Calculated properties

We ran DFT (r2SCAN) on titanium tungsten boride (TiWB4) [Immm, no. 71] and found that its unit-cell volume (12 atoms) is 102.6 Å³. We ran DFT (PBEsol) on CoAg2 [I4/mmm] and found that its unit-cell volume (Z = 2) is 87.99 Å³. We ran DFT (r2SCAN) on manganese nitride (Mn3N4) [Pnma, no. 62] and found that its unit-cell volume (28 atoms) is 267.4 Å³ and its volume per atom is 9.550 Å³. We ran DFT-LDA on B27 TiSi and found that its unit-cell volume (8 atoms) is 113.2 Å³. When Li2Pd3B [P4332] is calculated with optB86b-vdW, the unit-cell volume (24 atoms) is 311.5 Å³. We ran PET-OMAD-S (machine-learned potential) on ruthenium palladium phosphide (RuPdP) [F-43m, no. 216] and found that its unit-cell volume (12 atoms) is 169.0 Å³. When Y2Ag [P-62m] is calculated with PET-OMAD-S (machine-learned potential), the unit-cell volume (9 atoms) is 236.9 Å³. We ran hybrid DFT (HSE06) on potassium palladium fluoride (K2PdF4) [C2/m, no. 12] and found that its unit-cell volume is 253.3 Å³ and its number of formula units Z is 2. When calcium beryllium oxide (CaBe3O8) [R-3, no. 148] is calculated with DFT-LDA, the unit-cell volume (hexagonal axes, 36 atoms) is 268.7 Å³. We ran hybrid DFT (HSE06) on Be2BrCl3 [C2, no. 5] and found that its unit-cell volume is 275.6 Å³ and its number of formula units Z is 2. When NaNiAlF6 [P42nm] is calculated with r2SCAN+U, the unit-cell volume is 200.2 Å³ and the number of atoms in the cell is 18. We ran AM05 on RhAg4 [I4/m] and found that its unit-cell volume (10 atoms) is 159.1 Å³. When Sr3CaO4 [Pm-3m] is calculated with rigid-ion Morse (force field), the unit-cell volume is 129.6 Å³ and the number of atoms in the cell is 8. We ran DFT (PBEsol) on Hg2Zn5S5Se2 [R3m] and found that its unit-cell volume (hexagonal axes, Z = 3) is 916.4 Å³. When Tl5Br3I2 [C2/m, no. 12] is calculated with DFT (PBEsol), the unit-cell volume is 751.1 Å³, the number of formula units Z is 2 and the volume per atom is 37.56 Å³. We ran BLYP on bcc Cr and found that its unit-cell volume (2 atoms) is 23.83 Å³.